Simulation summary

formula  space group  functional  result
CaMnPdAs2  I-4m2  r2SCAN+SOC  magnetization due to electron spin 0.47 T
cobalt scandium iodide CoSc₇I₁₂  R-3, No. 148  r2SCAN+rVV10  electron eff. mass (ab plane) 6.8 m₀; m_e* along c 4.3 m₀